{"compound": "Cu2 I4 Sn1", "space_group": "C2/m", "method": "r2SCAN+rVV10", "mean Bader atomic volume of copper [Å^3]": 16.6, "mean Bader atomic volume of tin [Å^3]": 24.9, "mean Bader atomic volume of iodine [Å^3]": 43.8}
{"compound": "BaMg4Au2", "space_group": "P42/mnm", "method": "r²SCAN", "real permittivity ε′ at 633 nm": -14, "imaginary part of the dielectric function at 633 nm": 18}
{"compound": "Cu1 F5 Zn1", "space_group": "C2/c", "method": "r²SCAN", "conduction-band effective mass at 3° from [101] [mₑ]": 1.7, "conduction-band effective mass at 3° from [10−1] [mₑ]": 7.9, "electron effective mass along [010] [mₑ]": 12}
{"compound": "Ca3 Pd2 (10-10) surface", "space_group": "R-3", "system": "outermost layer Ca2Pd, subsurface Pd", "method": "r²SCAN", "workfunction [eV]": 2.97}
{"compound": "Ba1 Ca14 La1", "space_group": "P4/mmm", "method": "r²SCAN", "mass density [g cm⁻³]": 1.96}
{"compound": "Te4 Tl2 Zn3", "space_group": "Ibam", "method": "HSE06", "calculated bandgap energy [eV]": 0.90}
{"compound": "AuAsO3", "space_group": "C2/m", "system": "electrons", "method": "r2SCAN with spin–orbit coupling", "remark": "The undoped crystal's own electrons and holes change the coefficient by 10 μV/K or more up to 10²⁰ per cm³ at 300 K, up to 10²⁰ at 600 K and up to 10²⁰ at 900 K, and the second set's often at heavier doping and lower temperature too. Those values hang on the overlap, and on giving electrons and holes the same relaxation time. r2SCAN can close a real gap. HSE06 gives these bands a gap of 0.30 eV", "S (300 K, doping 1e+18 cm⁻³) [uV/K]": -3, "S (300 K, doping 1e+19 cm⁻³) [uV/K]": -16, "S (300 K, doping 1e+20 cm⁻³) [uV/K]": -80, "S (300 K, doping 1e+21 cm⁻³) [uV/K]": -18}
{"compound": "Cr1 La1 S3", "space_group": "Pnma", "method": "r²SCAN", "maximum spin moment within an atomic sphere [Bohr magnetons]": 2.73}
{"compound": "Ag2 Ba1 Sb2", "space_group": "P4/nmm", "method": "r2SCAN+rVV10", "product of resistivity and electron mean free path along the least favourable axis [×10⁻¹⁶ Ω m²]": 66.5}
{"compound": "Mo1 N3 Rb3", "space_group": "Cmcm", "method": "HSE06", "calculated bandgap energy [eV]": 2.17}
{"compound": "N3 Y2 Zr1", "space_group": "P-3m1", "method": "PET-OMAD-S (machine-learned potential)", "lowest zone-center optical phonon frequency (negative if imaginary) [cm^-1]": 138.0}
{"compound": "InCrO3", "space_group": "Pnma", "method": "r2SCAN+U", "ΔE to next VB (same spin) [eV]": 0.04}
{"compound": "MgZn7Se8", "space_group": "F-43m", "system": "Cr on Mg's site", "method": "r2SCAN with HSE06 band edges", "(+1/+2) thermodynamic transition level above the valence band edge [eV]": 0.17, "(+1/+2) thermodynamic transition level below the conduction band edge [eV]": 2.32, "(0/+1) thermodynamic transition level above the valence band edge [eV]": 0.94, "(0/+1) thermodynamic transition level below the conduction band edge [eV]": 1.55, "(-1/0) thermodynamic transition level above the valence band edge [eV]": 2.18, "(-1/0) thermodynamic transition level below the conduction band edge [eV]": 0.31}
{"compound": "Au1 Cu1 O4 Pb2", "space_group": "P4/mmm", "method": "r²SCAN", "remark": "doubtful", "density of states within about 0.2 eV of the Fermi energy [states/eV per atom]": 0.422}
{"compound": "Bi2 O5 Ti1", "space_group": "C2/c", "method": "HSE06", "calculated smallest direct gap [eV]": 4.11, "calculated SOC-corrected band gap [eV]": 3.61, "calculated smallest direct gap including spin–orbit coupling (SOC) [eV]": 3.64}
{"compound": "Cu2 K1 P2 Rb3", "space_group": "Pm", "method": "r2SCAN+rVV10 shifted to the HSE06 gap", "principal refractive index at 589 nm (35° from a)": 2.43, "refractive index n for 589 nm light polarised at 52° to the c axis": 2.83, "nb(589 nm)": 3.08}